Computed values

Task: estimate the DFT (r2SCAN) result for Al4MnNi5 (P4/mmm) (remark: metallic, and in good metals electrons carry most of the heat).
Answer: bulk over shear modulus 2.40, longitudinal sound speed 6.46 km/s, transverse sound speed 3.35 km/s, mean sound speed 3.75 km/s, Debye temperature 489 K and minimum lattice thermal conductivity 1.4 W/(m K)

Task: estimate the r2SCAN+rVV10 result for KSr2Cd2Sb3 (Pnma).
Answer: bulk over shear modulus 1.47, longitudinal sound speed 3.57 km/s, transverse sound speed 2.13 km/s, mean sound speed 2.36 km/s, Debye temperature 223 K and minimum lattice thermal conductivity 0.44 W/(m K)

Q: What does DFT (r2SCAN) give for NiAsF (P21)?
A: The bulk over shear modulus is 2.37, the longitudinal sound speed is 5.06 km/s, the transverse sound speed is 2.63 km/s, the mean sound speed is 2.94 km/s, the Debye temperature is 361 K and the minimum lattice thermal conductivity is 0.97 W/(m K).

Task: estimate the DFT (r2SCAN) result for Cu3Ga4RhSr2 (P-4m2) (remark: metallic, and in good metals electrons carry most of the heat).
Answer: bulk over shear modulus 2.52, longitudinal sound speed 4.14 km/s, transverse sound speed 2.11 km/s, mean sound speed 2.36 km/s, Debye temperature 265 K and minimum lattice thermal conductivity 0.66 W/(m K)

Task: estimate the DFT (r2SCAN) result for IrTaZn (Cmcm) (remark: metallic, and in good metals electrons carry most of the heat).
Answer: bulk over shear modulus 2.80, longitudinal sound speed 4.64 km/s, transverse sound speed 2.28 km/s, mean sound speed 2.57 km/s, Debye temperature 305 K and minimum lattice thermal conductivity 0.82 W/(m K)

Q: What does DFT (r2SCAN) give for AuLaPd2 (Pmma) (remark: metallic, and in good metals electrons carry most of the heat)?
A: The bulk over shear modulus is 3.12, the longitudinal sound speed is 3.67 km/s, the transverse sound speed is 1.74 km/s, the mean sound speed is 1.96 km/s, the Debye temperature is 212 K and the minimum lattice thermal conductivity is 0.53 W/(m K).

Task: estimate the DFT (r2SCAN) result for Mg3Zr5 (Pmm2) (remark: metallic, and in good metals electrons carry most of the heat).
Answer: bulk over shear modulus 2.41, longitudinal sound speed 4.70 km/s, transverse sound speed 2.43 km/s, mean sound speed 2.72 km/s, Debye temperature 285 K and minimum lattice thermal conductivity 0.66 W/(m K)

Q: What does DFT (r2SCAN) give for CeMnSi (P4/nmm) (remark: metallic, and in good metals electrons carry most of the heat)?
A: The bulk over shear modulus is 1.28, the longitudinal sound speed is 4.63 km/s, the transverse sound speed is 2.86 km/s, the mean sound speed is 3.16 km/s, the Debye temperature is 341 K and the minimum lattice thermal conductivity is 0.76 W/(m K).

Q: What does DFT (r2SCAN) give for LaYCu (I4mm) (remark: metallic, and in good metals electrons carry most of the heat)?
A: The bulk over shear modulus is 2.14, the longitudinal sound speed is 3.57 km/s, the transverse sound speed is 1.92 km/s, the mean sound speed is 2.14 km/s, the Debye temperature is 212 K and the minimum lattice thermal conductivity is 0.45 W/(m K).

Q: What does DFT (r2SCAN) give for C3NO3Sc8 (R-3m) (remark: metallic, and in good metals electrons carry most of the heat)?
A: The bulk over shear modulus is 1.36, the longitudinal sound speed is 8.92 km/s, the transverse sound speed is 5.43 km/s, the mean sound speed is 6.00 km/s, the Debye temperature is 766 K and the minimum lattice thermal conductivity is 2.0 W/(m K).

Task: estimate the r2SCAN+rVV10 result for BeHgTe2 (Pmc21).
Answer: bulk over shear modulus 2.18, longitudinal sound speed 3.44 km/s, transverse sound speed 1.83 km/s, mean sound speed 2.05 km/s, Debye temperature 201 K and minimum lattice thermal conductivity 0.43 W/(m K)

Q: What does r2SCAN+U give for BaVMo2O8 (P-3m1)?
A: The bulk over shear modulus is 2.62, the longitudinal sound speed is 4.76 km/s, the transverse sound speed is 2.40 km/s, the mean sound speed is 2.69 km/s, the Debye temperature is 312 K and the minimum lattice thermal conductivity is 0.81 W/(m K).

Task: estimate the DFT (r2SCAN) result for Se3TiV (R-3).
Answer: bulk over shear modulus 1.56, longitudinal sound speed 5.01 km/s, transverse sound speed 2.94 km/s, mean sound speed 3.26 km/s, Debye temperature 354 K and minimum lattice thermal conductivity 0.81 W/(m K)

Q: What does DFT (r2SCAN) give for InZn2Zr3 (P4/mmm) (remark: metallic, and in good metals electrons carry most of the heat)?
A: The bulk over shear modulus is 2.72, the longitudinal sound speed is 4.63 km/s, the transverse sound speed is 2.30 km/s, the mean sound speed is 2.58 km/s, the Debye temperature is 285 K and the minimum lattice thermal conductivity is 0.71 W/(m K).

Q: What does DFT (r2SCAN) give for Rb2Zn3S4 (Ibam)?
A: The bulk over shear modulus is 1.87, the longitudinal sound speed is 3.83 km/s, the transverse sound speed is 2.14 km/s, the mean sound speed is 2.39 km/s, the Debye temperature is 246 K and the minimum lattice thermal conductivity is 0.54 W/(m K).

Task: estimate the DFT (r2SCAN) result for CoNiY2 (Amm2) (remark: metallic, and in good metals electrons carry most of the heat).
Answer: bulk over shear modulus 2.46, longitudinal sound speed 4.19 km/s, transverse sound speed 2.15 km/s, mean sound speed 2.41 km/s, Debye temperature 262 K and minimum lattice thermal conductivity 0.63 W/(m K)

Task: estimate the DFT (r2SCAN) result for Ti2Nb3Mo2 (C2/m) (remark: metallic, and in good metals electrons carry most of the heat).
Answer: bulk over shear modulus 4.49, longitudinal sound speed 5.31 km/s, transverse sound speed 2.20 km/s, mean sound speed 2.49 km/s, Debye temperature 289 K and minimum lattice thermal conductivity 0.82 W/(m K)

Task: estimate the r2SCAN+rVV10 result for F3OV (P21/c).
Answer: bulk over shear modulus 1.42, longitudinal sound speed 3.53 km/s, transverse sound speed 2.13 km/s, mean sound speed 2.35 km/s, Debye temperature 301 K and minimum lattice thermal conductivity 0.80 W/(m K)

Task: estimate the r2SCAN+rVV10 result for Br2Ge3La3 (C2/m) (remark: metallic, and in good metals electrons carry most of the heat).
Answer: bulk over shear modulus 1.78, longitudinal sound speed 4.19 km/s, transverse sound speed 2.38 km/s, mean sound speed 2.64 km/s, Debye temperature 262 K and minimum lattice thermal conductivity 0.55 W/(m K)

Task: estimate the DFT (r2SCAN) result for AgAsO4Zn (I-4).
Answer: bulk over shear modulus 3.08, longitudinal sound speed 3.64 km/s, transverse sound speed 1.73 km/s, mean sound speed 1.95 km/s, Debye temperature 238 K and minimum lattice thermal conductivity 0.66 W/(m K)

Task: estimate the DFT (r2SCAN) result for MgAl3Ge3 (R-3) (remark: metallic, and in good metals electrons carry most of the heat).
Answer: bulk over shear modulus 1.99, longitudinal sound speed 4.94 km/s, transverse sound speed 2.71 km/s, mean sound speed 3.02 km/s, Debye temperature 327 K and minimum lattice thermal conductivity 0.76 W/(m K)

Task: estimate the DFT (r2SCAN) result for double perovskite InO6ReSr2.
Answer: bulk over shear modulus 2.38, longitudinal sound speed 5.93 km/s, transverse sound speed 3.08 km/s, mean sound speed 3.44 km/s, Debye temperature 434 K and minimum lattice thermal conductivity 1.2 W/(m K)

Task: estimate the DFT (r2SCAN) result for InNbO4 (Pnc2).
Answer: bulk over shear modulus 2.55, longitudinal sound speed 6.38 km/s, transverse sound speed 3.24 km/s, mean sound speed 3.63 km/s, Debye temperature 470 K and minimum lattice thermal conductivity 1.4 W/(m K)

Task: estimate the DFT (r2SCAN) result for Ba3Sc2HfO9 (P-3m1) (remark: metallic, and in good metals electrons carry most of the heat).
Answer: bulk over shear modulus 1.96, longitudinal sound speed 6.10 km/s, transverse sound speed 3.36 km/s, mean sound speed 3.74 km/s, Debye temperature 456 K and minimum lattice thermal conductivity 1.2 W/(m K)

Task: estimate the r2SCAN+rVV10 result for AsBaBi (P21/m) (remark: metallic, and in good metals electrons carry most of the heat).
Answer: bulk over shear modulus 1.93, longitudinal sound speed 2.92 km/s, transverse sound speed 1.62 km/s, mean sound speed 1.80 km/s, Debye temperature 166 K and minimum lattice thermal conductivity 0.33 W/(m K)

Q: What does DFT (r2SCAN) give for As2FeTi6 (P-62m) (remark: metallic, and in good metals electrons carry most of the heat)?
A: The bulk over shear modulus is 1.79, the longitudinal sound speed is 6.49 km/s, the transverse sound speed is 3.67 km/s, the mean sound speed is 4.09 km/s, the Debye temperature is 488 K and the minimum lattice thermal conductivity is 1.2 W/(m K).

Q: What does r2SCAN+rVV10 give for C12H10Cl3N2Sb (P-1)?
A: The bulk over shear modulus is 2.52, the longitudinal sound speed is 3.68 km/s, the transverse sound speed is 1.87 km/s, the mean sound speed is 2.10 km/s, the Debye temperature is 274 K and the minimum lattice thermal conductivity is 0.79 W/(m K).

Q: What does DFT (r2SCAN) give for ZrNiRhZn (I-4m2) (remark: metallic, and in good metals electrons carry most of the heat)?
A: The bulk over shear modulus is 2.93, the longitudinal sound speed is 5.29 km/s, the transverse sound speed is 2.56 km/s, the mean sound speed is 2.88 km/s, the Debye temperature is 350 K and the minimum lattice thermal conductivity is 0.97 W/(m K).

Task: estimate the DFT (r2SCAN) result for Mg3MnCo2 (Fd-3m) (remark: metallic, and in good metals electrons carry most of the heat).
Answer: bulk over shear modulus 1.28, longitudinal sound speed 5.27 km/s, transverse sound speed 3.26 km/s, mean sound speed 3.59 km/s, Debye temperature 425 K and minimum lattice thermal conductivity 1.0 W/(m K)

Task: estimate the DFT (r2SCAN) result for CrFePt6 (P4/mmm) (remark: metallic, and in good metals electrons carry most of the heat).
Answer: bulk over shear modulus 2.56, longitudinal sound speed 4.51 km/s, transverse sound speed 2.29 km/s, mean sound speed 2.56 km/s, Debye temperature 311 K and minimum lattice thermal conductivity 0.84 W/(m K)

Task: estimate the r2SCAN+rVV10 result for C6H6N2O2 (P21/c).
Answer: bulk over shear modulus 2.20, longitudinal sound speed 4.84 km/s, transverse sound speed 2.58 km/s, mean sound speed 2.88 km/s, Debye temperature 413 K and minimum lattice thermal conductivity 1.3 W/(m K)

Q: What does DFT (r2SCAN) give for In5ScTi4 (P4/mmm) (remark: metallic, and in good metals electrons carry most of the heat)?
A: The bulk over shear modulus is 1.56, the longitudinal sound speed is 5.01 km/s, the transverse sound speed is 2.94 km/s, the mean sound speed is 3.26 km/s, the Debye temperature is 360 K and the minimum lattice thermal conductivity is 0.83 W/(m K).